[DFT (r2SCAN)] SmPtGa (Pnma, no. 62): Fermi-surface variation of the superconducting energy gap Δ calculated with r2SCAN = 21 %, coherence length ξ of the defect-free superconductor calculated with the r2SCAN functional = 295 nm, clean-limit London penetration depth (r2SCAN) = 65 nm, twice the first moment of the Eliashberg function α²F(ω) in r2SCAN = 79 meV², logarithmic average phonon frequency ω_log = 9.2 meV